With r2SCAN meta-GGA, we obtain for a PrRh2P2(001) slab (P4/nmm) (outermost layer half a layer of P, subsurface 2 Rh) an E_vac − EF of 4.8 eV.
With r2SCAN meta-GGA, we obtain for Au3Sb2 (P-3m1) a mean net atomic charge of Au from Bader analysis of -0.42 e and a mean net atomic charge of Sb from Bader analysis of 0.63 e.